Hf3AlN (Cmcm) was studied in r2SCAN, where its vibrational entropy (50 K) equals 12.5 J/(mol K), its vibrational entropy (100 K) equals 45.5 J/(mol K), its vibrational entropy (200 K) equals 101.5 J/(mol K), its vibrational entropy (298 K) equals 142.5 J/(mol K), its vibrational entropy (600 K) equals 223.5 J/(mol K) and its vibrational entropy (1000 K) equals 286.0 J/(mol K). Within r2SCAN, ScZr3Fe (Pnma) is found to have an energy above hull of 132 meV/atom, a cohesive energy of 5.10 eV/atom, a states at Fermi level of 0.89 per eV per atom, an unenhanced Sommerfeld coefficient of 10.45 mJ/(mol K²) and a density of 5.82 g/cm³. LaMg3N3 (C2/m) was studied in PET-MAD, harmonic, at constant volume, on a structure that the potential relaxed and DFT didn't, where its harmonic heat capacity at 298 K by a learned potential equals 136.5 J/(mol K). WMoRu2 (Pmmm) was studied in PET-OMAD-S (machine-learned potential), where its lowest optical phonon at the zone centre (negative if imaginary) equals 80.78 cm⁻¹, its mean linear thermal expansion coefficient at 300 K equals 8.389 10⁻⁶/K, its mean Grüneisen parameter at 300 K equals 2.775, its heat capacity at constant pressure at 300 K equals 97.20 J/(mol K) and its entropy at 298.15 K equals 140.60 J/(mol K). amorphous Ge28Te72 (at.%) was studied in r²SCAN+rVV10 (remark: a learned potential made the glass), where its vibrational entropy at 300 K equals 5.77 k_B per atom and its zero-point energy equals 19.6 meV/atom. Within r2SCAN, LaNi9Si2 (I41/amd) is found to have an energy above hull of 0.0 meV/atom, a cohesive energy of 5.03 eV/atom, a states at Fermi level of 0.54 per eV per atom, an unenhanced Sommerfeld coefficient of 15.1 mJ/(mol K²) and a density of 8.13 g/cm³. Within r2SCAN, SrRh2PdGa4 (R-3m) is found to have an energy above hull of 93 meV/atom, a cohesive energy of 4.15 eV/atom, a states at Fermi level of 0.42 per eV per atom, an unenhanced Sommerfeld coefficient of 8.00 mJ/(mol K²) and a density of 7.79 g/cm³. Co2NiTe6 (P-31m) was studied in PBEsol+DMFT, where its electronic heat capacity coefficient γ equals 12.042 mJ/(mol K²).